First-principles data

compound & symmetry & case & functional & result \\
\hline
Ti$_{8}$GeBi$_{2}$ & C2/m & - & r2SCAN & plasma frequency 1.46 eV; rms Fermi velocity 1.56 ×10⁵ m/s; resistivity times mean free path 39.1 ×10⁻¹⁶ Ω m²; lowest plasma frequency 1.28 eV; highest plasma frequency 1.73 eV; resistivity times mean free path along best axis 26.9 ×10⁻¹⁶ Ω m² \\
Ti$_{4}$ZnGa$_{11}$ intermetallic & P4mm & - & r2SCAN & formation energy -0.39 eV/atom \\
LaNi$_{4}$Pd intermetallic & Cmmm & - & r2SCAN & electrons per atom (filled shells, Pd 4d) 9.3; band centre from the Fermi level (filled shells, Pd 4d) -3.38 eV \\
cesium silver hydride (CsAgH$_{3}$) & I4/mmm & - & r2SCAN & lowest optical phonon at the zone centre (negative if imaginary) 49.48 cm⁻¹ \\
Ir2S3 & Pbcn & - & r2SCAN & bulk modulus 191 GPa \\
La3FeGe & P4mm & on the lattice of La3FeSn & AM05 & calculated band gap 0.00 eV \\
gadolinium bismuth oxide (GdBiO$_{4}$) & P2$_{1}$/c & (210)-oriented surface, outermost layer 2 O (out of 3 O), subsurface O, O, O, O (out of 3 O) and O, from the bulk band edges & HSE06 & surface ionization energy 7.39 eV \\
Pt$_{2}$Au$_{3}$ intermetallic & R$\bar{3}$m & - & r2SCAN & resistivity times mean free path along worst axis 13.2 ×10⁻¹⁶ Ω m² \\